At the DFT (r2SCAN) level, LaY7O12 (I212121) shows a formation energy relative to the convex hull of 13 meV/atom, an atomization energy per atom of 7.18 eV/atom and a density of 5.16 g/cm3.

At the DFT (r2SCAN) level, Gd3AgSnS7 (P63) shows a formation energy relative to the convex hull of 17 meV/atom, an atomization energy per atom of 4.84 eV/atom, a density of 5.79 g/cm3 and a ΔHf (incl. SOC) of -1.597 eV/atom.

At the DFT (r2SCAN) level, Li7Ca2CuN4 (Imm2) shows a formation energy relative to the convex hull of 16 meV/atom, an atomization energy per atom of 3.30 eV/atom and a density of 2.33 g/cm3.

At the DFT (r2SCAN) level, CsCe(SeO4)2 (P-3) shows a formation energy relative to the convex hull of 28 meV/atom, an atomization energy per atom of 4.37 eV/atom and a density of 3.82 g/cm3.